DFT results

Compound  Space group  Method  Result
calcium zirconium trioxide  R3c  r2SCAN  highest infrared-active longitudinal optical mode frequency 724 cm-1
In4S3  Pnnm  r²SCAN+rVV10  average Bader volume per In atom 23.3 Å³; average Bader volume per S atom 28.0 Å³